Within DFT (r2SCAN), MgIrO4 in Pnc2 is found to have a net magnetic moment of 0.00 μB/formula unit. Within DFT (r2SCAN), Bi2 Cs1 F7 in No. 225 is found to have a total spin moment of 0.00 μB per formula unit. Within DFT (PBEsol), Ru1 Sc2 Si2 in No. 12 is found to have a magnetic moment of 0.00 μB/formula unit. Ge15 Hf1 O48 Sr16 in No. 225 was studied in r2SCANh, where its total magnetic moment equals 0.00 μB/formula unit. NpTe in Fm-3m was studied in hybrid DFT (HSE06) (remark: other calculations of this phase find no net moment), where its net magnetic moment equals 4.37 μB/formula unit. ZrBeSi in P-6m2 was studied in r2SCAN+rVV10, where its magnetic moment per formula unit equals 0.00 μB. Sb2 Sc1 Y2 in No. 127 was studied in r2SCAN+rVV10, where its net magnetic moment equals 0.91 μB per formula unit. Nd4 O7 S1 Si2 Te2 in No. 141 was studied in DFT (r2SCAN) (remark: 4f moments left out), where its magnetic moment equals 0.00 μB/formula unit. Mo1 Re1 S2 Se2 in No. 187 was studied in DFT (PBE), where its total spin moment per formula unit equals 0.32 μB. manganese disulphide (MnS2) in No. 227 was studied in DFT (r2SCAN), where its magnetic moment equals 2.98 μB/formula unit. Within DFT (r2SCAN), Th3Si4 in Immm is found to have a net magnetic moment of 0.00 μB per formula unit. Within r2SCANh, Ag16 Cu7 K1 P8 S32 in No. 82 is found to have a total magnetic moment per formula unit of 0.00 μB. Cu3 Li1 O6 Tc2 in No. 12 was studied in DFT (r2SCAN), where its total magnetic moment equals 0.00 μB per formula unit. Within DFT (r2SCAN), Ba4 O7 in No. 12 is found to have a total spin moment of 0.00 μB per formula unit. Ta4 W3 in No. 139 was studied in DFT (r2SCAN), where its magnetic moment equals 0.00 μB per formula unit. B2 C1 La1 Pd2 in No. 139 was studied in DFT (r2SCAN), where its net magnetic moment equals 0.00 μB/formula unit. rock-salt lithium bromide in No. 225 was studied in r2SCAN+rVV10, where its net magnetic moment equals 0.00 μB/formula unit. half-Heusler lanthanum platinum bismuthide was studied in DFT (r2SCAN), where its net magnetic moment equals 0.00 μB per formula unit. Within DFT (r2SCAN), AgZnMn4Se8 in F-43m is found to have a total magnetic moment per formula unit of 15.00 μB. B2 N1 Sc2 in No. 166 was studied in DFT (r2SCAN), where its magnetic moment per formula unit equals 0.00 μB. Within DFT (r2SCAN), Fe1 Ge1 Mn1 in No. 59 is found to have a magnetic moment of 0.00 μB/formula unit. Cs2 Pd1 S8 in No. 142 was studied in r2SCAN+rVV10, where its net magnetic moment per formula unit equals 0.00 μB. Within DFT (r2SCAN), Y4Cu6MnS10 in P-1 is found to have a total magnetic moment of 0.00 μB per formula unit. Within rev-vdW-DF2, indium monochloride (InCl) in No. 63 is found to have a magnetic moment of 0.00 μB per formula unit. Cl6 Cs2 Np1 in No. 225 was studied in DFT (r2SCAN) (remark: another spin order may be lower), where its net magnetic moment equals 3.00 μB/formula unit. Within PBEsol+SOC, PrSeCl in P4/nmm (remark: another spin order may be lower) is found to have a total magnetic moment of 1.96 μB/formula unit. Ac1 Bi1 O4 in No. 63 was studied in hybrid DFT (HSE06), where its magnetic moment equals 0.00 μB per formula unit. Within TM, Fe3 La1 O9 Sr2 in No. 164 (remark: other calculations of this phase find no net moment) is found to have a net magnetic moment of 10.10 μB per formula unit. In1 Sc2 Zr1 in No. 123 was studied in DFT (r2SCAN), where its net moment equals 2.38 μB/formula unit. Within r2SCAN+rVV10, Bi24 Pd1 Se24 Te23 in No. 1 is found to have a total spin moment of 0.00 μB/formula unit. La3BiO in Pm-3m was studied in r2SCAN+rVV10, where its total magnetic moment equals 0.00 μB per formula unit. Hf2Ni9Be8 in R-3m was studied in DFT (r2SCAN), where its magnetic moment equals 0.00 μB/formula unit.